Simulation summary

Task: estimate the r2SCAN with spin–orbit coupling result for electrons in Bi$_{4}$Ti$_{3}$O$_{12}$ in Cc.
Answer: maximum S²σ/τ at room temperature for abs(S) ≥ 100 μV/K 3.2 ×10¹⁰ W/(m K² s) and maximum S²σ/τ at 600 K for abs(S) ≥ 100 μV/K 8.7 ×10¹⁰ W/(m K² s)

Task: estimate the r2SCAN with HSE06's shift result for amorphous 70ZnO·21SnO$_{2}$·9WO$_{3}$ (remark: a learned potential made the glass).
Answer: optical constant n at 633 nm 2.066

Task: estimate the DFT (r2SCAN) result for Y$_{2}$Cu$_{7}$Al$_{3}$ in P2/m.
Answer: maximum ρλ over the transport axes 16.9 ×10⁻¹⁶ Ω m²

Q: What does r2SCAN+rVV10 give for F$\bar{4}$3m indium phosphide (110) with a P6$_{3}$/mmc Mo$_{2}$GaC(10$\bar{1}$0) overlayer (remark: this method failed a lab check: work of separation)?
A: The work per unit area to separate the interface into two free surfaces is 1.02 J m⁻².

Q: What does DFT (r2SCAN) give for Bi$_{2}$O$_{3}$(100) surface in P$\bar{4}$2$_{1}$c (O termination above Bi and O)?
A: The shift of the outer O atoms toward the vacuum, relative to the slab midplane is -0.08 Å.

Q: What does DFT (r2SCAN) give for BaPdCuSn2 in P4/nmm?
A: The reflection dip wavelength λ$_{dip}$ is 440 nm and the minimum reflectance of the dip is 28 %.

Q: What does r2SCAN with spin–orbit coupling give for holes in wulfenite (PbMoO$_{4}$)?
A: The Seebeck coefficient at room temperature and a carrier concentration of 1e+18 cm⁻³ is 689 μV K⁻¹, the Seebeck coefficient at room temperature and a carrier concentration of 1e+19 cm⁻³ is 491 μV K⁻¹, the Seebeck coefficient at room temperature and a carrier concentration of 1e+20 cm⁻³ is 296 μV K⁻¹ and the Seebeck coefficient at room temperature and a carrier concentration of 1e+21 cm⁻³ is 120 μV K⁻¹.

Q: What does DFT (r2SCAN) give for La$_{4}$InN in Cmcm?
A: The bare plasma frequency ω$_{pl}$ is 2.60 eV, the root-mean-square Fermi velocity is 3.18 ×10⁵ m/s, the bulk resistivity × electron mean free path is 24.2 ×10⁻¹⁶ Ω m², the plasma frequency along the direction where it is lowest is 1.84 eV, the maximum Drude plasma frequency is 3.49 eV and the ρλ along the most favorable axis is 13.8 ×10⁻¹⁶ Ω m².

Q: What does DFT (r2SCAN) give for Ni5AuPd2 in Cmmm?
A: The net magnetic moment μ is 0.57 μ_B/atom.

Q: What does DFT (r2SCAN) give for P on Ge's site next to Sb on Si's site in zinc-blende SiGe in F-43m (an ordered alloy) (remark: P_Ge–Sb_Si(+2) can rearrange into a lower defect)?
A: The E$_{bind}$ (energy released on pairing) for P$_\text{Ge}$[+1] + Sb$_\text{Si}$[+1] → (P$_\text{Ge}$-Sb$_\text{Si}$)[+2] is -0.51 eV.

Q: What does DFT (r2SCAN) give for Rb$_{3}$IrF$_{6}$ in C2/m?
A: The mean Bader charge on rubidium atoms is 0.91 e, the mean Bader charge on iridium atoms is 1.70 e and the mean Bader charge on fluorine atoms is -0.74 e.

Task: estimate the DFT (r2SCAN) result for BaCm2F8 in C2/m.
Answer: hole effective mass at 3° from the a axis 11 m0